DFT-r2SCAN run on tetragonal RuDyAsO in #129, 99Ru Mössbauer spectrum finished: Ru Mössbauer shift δ (w.r.t. Ru metal) = -0.47 mm/s, ruthenium nuclear quadrupole coupling e²Qq = 0.38 mm/s, Ru-site V_zz = 4.90 ×10²¹ V/m², EFG asymmetry parameter η at the Ru site = 0.00
DFT-r2SCAN run on cubic vanadium chromium ruthenium silicide (VCrRuSi) in #216, 99Ru Mössbauer spectrum finished: Ru Mössbauer shift δ (w.r.t. Ru metal) = -0.17 mm/s, ruthenium nuclear quadrupole coupling e²Qq = 0.00 mm/s
DFT-r2SCAN run on orthorhombic lanthanum ruthenium germanide (La2RuGe3) in #69, 99Ru Mössbauer spectrum finished: Ru Mössbauer shift δ (w.r.t. Ru metal) = -0.30 mm/s, ruthenium nuclear quadrupole coupling e²Qq = 0.83 mm/s, Ru-site V_zz = 10.7 ×10²¹ V/m², EFG asymmetry parameter η at the Ru site = 0.18
DFT-r2SCAN run on orthorhombic praseodymium ruthenium boride (PrRu2B2) in #70, 99Ru Mössbauer spectrum finished: Ru Mössbauer shift δ (w.r.t. Ru metal) = 0.00 mm/s, ruthenium nuclear quadrupole coupling e²Qq = 0.95 mm/s, Ru-site V_zz = 12.2 ×10²¹ V/m², EFG asymmetry parameter η at the Ru site = 0.56
r2SCAN+rVV10 run on monoclinic lanthanum ruthenium iodide (La3RuI3) in #11, 99Ru Mössbauer spectrum finished: Ru Mössbauer shift δ (w.r.t. Ru metal) = 0.50 mm/s, ruthenium nuclear quadrupole coupling e²Qq = 1.05 mm/s, Ru-site V_zz = 13.6 ×10²¹ V/m², EFG asymmetry parameter η at the Ru site = 0.39
DFT-r2SCAN run on orthorhombic intermetallic Y3Ru2Ga9 in #71, 99Ru Mössbauer spectrum finished: Ru Mössbauer shift δ (w.r.t. Ru metal) = -0.57 mm/s, ruthenium nuclear quadrupole coupling e²Qq = -0.17 mm/s, Ru-site V_zz = -2.18 ×10²¹ V/m², EFG asymmetry parameter η at the Ru site = 0.13
DFT-r2SCAN run on rhombohedral intermetallic La6RuRhPt2 in #146, 99Ru Mössbauer spectrum finished: Ru Mössbauer shift δ (w.r.t. Ru metal) = 0.27 mm/s, ruthenium nuclear quadrupole coupling e²Qq = -0.19 mm/s, Ru-site V_zz = -2.42 ×10²¹ V/m², EFG asymmetry parameter η at the Ru site = 0.00
r2SCAN+rVV10 run on orthorhombic RuOCl2 in #71, 99Ru Mössbauer spectrum finished: Ru Mössbauer shift δ (w.r.t. Ru metal) = -0.30 mm/s, ruthenium nuclear quadrupole coupling e²Qq = -0.70 mm/s, Ru-site V_zz = -9.00 ×10²¹ V/m², EFG asymmetry parameter η at the Ru site = 0.18
DFT-r2SCAN run on rhombohedral intermetallic La3Ni7Ru2 in #166, 99Ru Mössbauer spectrum finished: Ru Mössbauer shift δ (w.r.t. Ru metal) = -0.18 mm/s, ruthenium nuclear quadrupole coupling e²Qq = -0.19 mm/s, Ru-site V_zz = -2.43 ×10²¹ V/m², EFG asymmetry parameter η at the Ru site = 0.00
DFT-r2SCAN run on Ba2RuIrO6 in R-3m, 99Ru Mössbauer spectrum finished: Ru Mössbauer shift δ (w.r.t. Ru metal) = -0.24 mm/s, ruthenium nuclear quadrupole coupling e²Qq = -0.04 mm/s, Ru-site V_zz = -0.55 ×10²¹ V/m², EFG asymmetry parameter η at the Ru site = 0.00
DFT-r2SCAN run on tetragonal intermetallic Nb2NiRuSn2 in #122, 99Ru Mössbauer spectrum finished: Ru Mössbauer shift δ (w.r.t. Ru metal) = -0.02 mm/s, ruthenium nuclear quadrupole coupling e²Qq = 0.11 mm/s, Ru-site V_zz = 1.46 ×10²¹ V/m², EFG asymmetry parameter η at the Ru site = 0.00
DFT-r2SCAN run on tetragonal intermetallic ZrRuAl2 in #123, 99Ru Mössbauer spectrum finished: Ru Mössbauer shift δ (w.r.t. Ru metal) = -0.42 mm/s, ruthenium nuclear quadrupole coupling e²Qq = 0.21 mm/s, Ru-site V_zz = 2.67 ×10²¹ V/m², EFG asymmetry parameter η at the Ru site = 0.00
DFT-r2SCAN run on rhombohedral intermetallic YbPuRu2 in #166, 99Ru Mössbauer spectrum finished: Ru Mössbauer shift δ (w.r.t. Ru metal) = -0.25 mm/s, ruthenium nuclear quadrupole coupling e²Qq = 1.10 mm/s, Ru-site V_zz = 14.2 ×10²¹ V/m², EFG asymmetry parameter η at the Ru site = 0.00
DFT-r2SCAN run on tetragonal yttrium ruthenium iridium germanide (Y2RuIr3Ge4) in #115, 99Ru Mössbauer spectrum finished: Ru Mössbauer shift δ (w.r.t. Ru metal) = -0.47 mm/s, ruthenium nuclear quadrupole coupling e²Qq = 0.39 mm/s, Ru-site V_zz = 5.03 ×10²¹ V/m², EFG asymmetry parameter η at the Ru site = 0.00
DFT-r2SCAN run on orthorhombic intermetallic ScRuCuAl in #47, 99Ru Mössbauer spectrum finished: Ru Mössbauer shift δ (w.r.t. Ru metal) = -0.23 mm/s, ruthenium nuclear quadrupole coupling e²Qq = 1.06 mm/s, Ru-site V_zz = 13.7 ×10²¹ V/m², EFG asymmetry parameter η at the Ru site = 0.04
DFT-r2SCAN run on tetragonal intermetallic MgNb3Ru4 in #139, 99Ru Mössbauer spectrum finished: Ru Mössbauer shift δ (w.r.t. Ru metal) = -0.06 mm/s, ruthenium nuclear quadrupole coupling e²Qq = 0.05 mm/s, Ru-site V_zz = 0.63 ×10²¹ V/m², EFG asymmetry parameter η at the Ru site = 0.42
DFT-r2SCAN run on CsCl-type RuPu, 99Ru Mössbauer spectrum finished: Ru Mössbauer shift δ (w.r.t. Ru metal) = -0.03 mm/s, ruthenium nuclear quadrupole coupling e²Qq = 0.00 mm/s
r2SCAN+rVV10 run on Y7RuI12 in R-3, 99Ru Mössbauer spectrum finished: Ru Mössbauer shift δ (w.r.t. Ru metal) = 0.51 mm/s, ruthenium nuclear quadrupole coupling e²Qq = 1.04 mm/s, Ru-site V_zz = 13.4 ×10²¹ V/m², EFG asymmetry parameter η at the Ru site = 0.00
DFT-r2SCAN run on tetragonal intermetallic Ti8Ni3Ru in #123, 99Ru Mössbauer spectrum finished: Ru Mössbauer shift δ (w.r.t. Ru metal) = 0.07 mm/s, ruthenium nuclear quadrupole coupling e²Qq = 0.11 mm/s, Ru-site V_zz = 1.43 ×10²¹ V/m², EFG asymmetry parameter η at the Ru site = 0.00
DFT-r2SCAN run on rhombohedral rubidium hexafluororuthenate(V) in #166, 99Ru Mössbauer spectrum finished: Ru Mössbauer shift δ (w.r.t. Ru metal) = 0.08 mm/s, ruthenium nuclear quadrupole coupling e²Qq = -0.05 mm/s, Ru-site V_zz = -0.62 ×10²¹ V/m², EFG asymmetry parameter η at the Ru site = 0.00
DFT-r2SCAN run on orthorhombic magnesium ruthenium oxide (MgRuO4) in #30, 99Ru Mössbauer spectrum finished: Ru Mössbauer shift δ (w.r.t. Ru metal) = 0.25 mm/s, ruthenium nuclear quadrupole coupling e²Qq = -0.97 mm/s, Ru-site V_zz = -12.6 ×10²¹ V/m², EFG asymmetry parameter η at the Ru site = 0.61
DFT-r2SCAN run on HfCoRu2B in P4/mmm, 99Ru Mössbauer spectrum finished: Ru Mössbauer shift δ (w.r.t. Ru metal) = -0.19 mm/s, ruthenium nuclear quadrupole coupling e²Qq = -0.64 mm/s, Ru-site V_zz = -8.22 ×10²¹ V/m², EFG asymmetry parameter η at the Ru site = 0.96
DFT-r2SCAN run on tetragonal intermetallic La4RuAg3 in #123, 99Ru Mössbauer spectrum finished: Ru Mössbauer shift δ (w.r.t. Ru metal) = 0.03 mm/s
DFT-r2SCAN run on cubic barium ruthenium oxide (Ba2Ru3O9) in #197, 99Ru Mössbauer spectrum finished: Ru Mössbauer shift δ (w.r.t. Ru metal) = -0.04 mm/s, ruthenium nuclear quadrupole coupling e²Qq = 0.29 mm/s, Ru-site V_zz = 3.80 ×10²¹ V/m², EFG asymmetry parameter η at the Ru site = 0.48